Simulation summary

When Cu4GeP10 (space group R3m) is calculated with r2SCAN meta-GGA, the unit cell volume (hexagonal axes) is 810.5 Å³ and the number of atoms in the cell is 45. We ran r2SCAN meta-GGA on CsMnFeTe3 (space group Pmm2, #25) and found that its unit cell volume (6 atoms) is 208.0 Å³ and its volume per atom is 34.67 Å³. We ran DFT (PBEsol) on BaTa3O8 (space group C2/m, #12) and found that its volume of the conventional unit cell (24 atoms) is 417.3 Å³ and its volume per atom is 17.39 Å³. When bulk Janus 3R-MoSSe is calculated with optB88-vdW, the unit-cell volume (hexagonal axes, 9 atoms) is 178.9 Å³. When Th6NiC4 (space group Cmcm, #63) is calculated with r2SCAN meta-GGA, the unit cell volume is 922.7 Å³ and the number of formula units Z is 4. When ordered MgPbP1.5As0.5 (space group C2, #5) is calculated with PET-MAD-S 1.6 (machine-learned potential), the unit cell volume is 435.8 Å³, the number of atoms in the cell is 16 and the volume per atom is 27.24 Å³. We ran LAK on L10 VPt and found that its unit cell volume is 28.75 Å³ and its number of formula units Z is 1. When ThVB4 (space group Cmmm, #65) is calculated with PET-MAD-S 1.6 (machine-learned potential), the unit-cell volume is 258.1 Å³, the number of formula units Z is 4 and the volume per atom is 10.75 Å³.